{"formula": "GaBNAs", "sg": "P-6m2", "xc": "DFT (LDA)", "volume of the unit cell (4 atoms) [Å³]": 61.36}
{"formula": "Au1 Ni1 Zr1", "sg": "I4mm, tetragonal", "xc": "DFT-r2SCAN", "unit cell volume (6 atoms) [Å³]": 99.30}
{"formula": "Co3 Ti2 V1", "sg": "P6₃/mmc, hexagonal", "xc": "DFT-PBEsol", "unit-cell volume (Z = 2) [Å³]": 147.7}
{"formula": "Al2 I1 Na1 S3", "sg": "Cm, monoclinic", "xc": "MACE-MPA-0 (machine-learned potential)", "unit cell volume [Å³]": 376.4, "number of formula units Z": 2}